First-principles data

| Crystal | Space group | Theory | Result | expt. |
|---|---|---|---|---|
| tetragonal Ni8Rh | I4/mmm, No. 139 | DFT (r2SCAN) | ΔE_hull 6 meV per atom; E_coh 4.74 eV per atom; density of states at the Fermi level 1.07 per eV per atom; bare Sommerfeld coefficient 22.68 mJ/(mol K²); density ρ 9.63 g/cm³ | - |
| monoclinic Mg6AgGa2 | C2/m, No. 12 | DFT (r2SCAN) | ΔE_hull 79 meV per atom; E_coh 2.17 eV per atom; density of states at the Fermi level 0.31 per eV per atom; bare Sommerfeld coefficient 6.66 mJ/(mol K²); density ρ 3.71 g/cm³ | - |
| orthorhombic Sr2Ga3Ge | Pmm2, No. 25 | DFT (r2SCAN) | ΔE_hull 5 meV per atom; E_coh 3.31 eV per atom; density of states at the Fermi level 0.26 per eV per atom; bare Sommerfeld coefficient 3.66 mJ/(mol K²); density ρ 5.02 g/cm³ | - |
| tetragonal Co2Pd | I4/mmm, No. 139 | DFT (r2SCAN) | ΔE_hull 54 meV per atom; E_coh 4.48 eV per atom; density of states at the Fermi level 0.67 per eV per atom; bare Sommerfeld coefficient 4.77 mJ/(mol K²); density ρ 9.87 g/cm³ | - |
| tetragonal Zr2AuSb3 | P-4m2, No. 115 | DFT (r2SCAN) | ΔE_hull 21 meV per atom; E_coh 4.36 eV per atom; density of states at the Fermi level 0.49 per eV per atom; bare Sommerfeld coefficient 6.90 mJ/(mol K²); density ρ 8.91 g/cm³; formation energy per atom including spin-orbit coupling -0.619 eV per atom | - |
| orthorhombic La7Y3 | Immm, No. 71 | DFT (r2SCAN) | ΔE_hull 57 meV per atom; E_coh 3.93 eV per atom; density of states at the Fermi level 1.43 per eV per atom; bare Sommerfeld coefficient 33.6 mJ/(mol K²); density ρ 5.56 g/cm³ | - |
| hexagonal Mg5CuGa2 | P63/mmc, No. 194 | DFT (r2SCAN) | ΔE_hull 33 meV per atom; E_coh 2.40 eV per atom; density of states at the Fermi level 0.21 per eV per atom; bare Sommerfeld coefficient 3.84 mJ/(mol K²); density ρ 3.45 g/cm³ | - |
| tetragonal Ag4PdF5 | I4/m, No. 87 | DFT (r2SCAN) | ΔE_hull 38 meV per atom; E_coh 3.12 eV per atom; density of states at the Fermi level 0.12 per eV per atom; bare Sommerfeld coefficient 2.8 mJ/(mol K²); density ρ 7.16 g/cm³ | - |
| Y4CuAl | C2/c | DFT (r2SCAN) | ΔE_hull 101 meV per atom; E_coh 4.14 eV per atom; density of states at the Fermi level 0.86 per eV per atom; bare Sommerfeld coefficient 12.18 mJ/(mol K²); density ρ 4.53 g/cm³ | - |
| hexagonal Zr3PdPt2Al3 | P-62m, No. 189 | DFT (r2SCAN) | ΔE_hull 0.0 meV per atom; E_coh 5.84 eV per atom; density of states at the Fermi level 0.25 per eV per atom; bare Sommerfeld coefficient 5.40 mJ/(mol K²); density ρ 8.86 g/cm³; formation energy per atom including spin-orbit coupling -1.032 eV per atom | - |
| Ag2Au8Bi | C2/m | DFT (r2SCAN) | ΔE_hull 73 meV per atom; E_coh 3.19 eV per atom; density of states at the Fermi level 0.26 per eV per atom; bare Sommerfeld coefficient 6.8 mJ/(mol K²); density ρ 15.58 g/cm³; formation energy per atom including spin-orbit coupling 0.046 eV per atom | - |
| tetragonal VMoNi | P4/nmm, No. 129 | DFT (r2SCAN) | ΔE_hull 61 meV per atom; E_coh 5.10 eV per atom; density of states at the Fermi level 0.70 per eV per atom; bare Sommerfeld coefficient 4.98 mJ/(mol K²); density ρ 8.68 g/cm³ | - |
| rhombohedral K2Cu3ZnF12 | R-3m, No. 166 | DFT (r2SCAN) | ΔE_hull 5 meV per atom; E_coh 3.62 eV per atom; density of states at the Fermi level 0.24 per eV per atom; bare Sommerfeld coefficient 10.1 mJ/(mol K²); density ρ 3.62 g/cm³ | - |
| LaRu3Si7 | R-3c | DFT (r2SCAN) | ΔE_hull 132 meV per atom; E_coh 5.56 eV per atom; density of states at the Fermi level 0.32 per eV per atom; bare Sommerfeld coefficient 8.1 mJ/(mol K²); density ρ 6.20 g/cm³ | - |
| monoclinic CaLa3Ir | P21, No. 4 | DFT (r2SCAN) | ΔE_hull 40 meV per atom; E_coh 4.59 eV per atom; density of states at the Fermi level 0.90 per eV per atom; bare Sommerfeld coefficient 10.55 mJ/(mol K²); density ρ 6.18 g/cm³; formation energy per atom including spin-orbit coupling -0.378 eV per atom | - |
| BiAlS2 | P3m1 | r2SCAN+rVV10 | ΔE_hull 34 meV per atom; E_coh 3.98 eV per atom; density of states at the Fermi level 0.12 per eV per atom; bare Sommerfeld coefficient 1.12 mJ/(mol K²); density ρ 5.86 g/cm³; formation energy per atom including spin-orbit coupling -0.855 eV per atom | - |
| trigonal TiTa3Ga2C2 | P3m1, No. 156 | DFT (r2SCAN) | ΔE_hull 10 meV per atom; E_coh 6.86 eV per atom; density of states at the Fermi level 0.36 per eV per atom; bare Sommerfeld coefficient 6.88 mJ/(mol K²); density ρ 11.18 g/cm³; formation energy per atom including spin-orbit coupling -0.674 eV per atom | - |
| orthorhombic V2Co3Ru | Cmmm, No. 65 | DFT (r2SCAN) | ΔE_hull 107 meV per atom; E_coh 5.05 eV per atom; density of states at the Fermi level 0.74 per eV per atom; bare Sommerfeld coefficient 10.50 mJ/(mol K²); density ρ 8.85 g/cm³ | - |
| double perovskite Ca2MnReO6 | - | r2SCAN+U | ΔE_hull 0.0 meV per atom; density of states at the Fermi level 0.06 per eV per atom; bare Sommerfeld coefficient 1.5 mJ/(mol K²); density ρ 5.83 g/cm³; formation energy per atom including spin-orbit coupling -2.585 eV per atom | - |
| C14 FeBe2 | P63/mmc, No. 194 | DFT (r2SCAN) | ΔE_hull 0.0 meV per atom; E_coh 4.32 eV per atom; density of states at the Fermi level 0.27 per eV per atom; bare Sommerfeld coefficient 1.92 mJ/(mol K²); density ρ 4.74 g/cm³ | Sommerfeld coefficient 4.32 mJ/(mol K²), density 4.632 g/cm³ (X-ray density) |
| monoclinic LaNiIr | C2/m, No. 12 | DFT (r2SCAN) | ΔE_hull 80 meV per atom; E_coh 5.73 eV per atom; density of states at the Fermi level 0.44 per eV per atom; bare Sommerfeld coefficient 3.12 mJ/(mol K²); density ρ 11.46 g/cm³; formation energy per atom including spin-orbit coupling -0.494 eV per atom | - |
| monoclinic YIrSi | P21/c, No. 14 | DFT (r2SCAN) | ΔE_hull 23 meV per atom; E_coh 6.42 eV per atom; density of states at the Fermi level 0.28 per eV per atom; bare Sommerfeld coefficient 1.98 mJ/(mol K²); density ρ 9.18 g/cm³; formation energy per atom including spin-orbit coupling -1.110 eV per atom | - |
| monoclinic Ba4RhI4 | C2/m, No. 12 | r2SCAN+rVV10 | ΔE_hull 15 meV per atom; E_coh 3.76 eV per atom; density of states at the Fermi level 0.32 per eV per atom; bare Sommerfeld coefficient 6.84 mJ/(mol K²); density ρ 4.89 g/cm³; formation energy per atom including spin-orbit coupling -1.466 eV per atom | - |
| Zr2AgZn | P4mm | DFT (r2SCAN) | ΔE_hull 90 meV per atom; E_coh 4.06 eV per atom; density of states at the Fermi level 0.49 per eV per atom; bare Sommerfeld coefficient 4.60 mJ/(mol K²); density ρ 7.59 g/cm³ | - |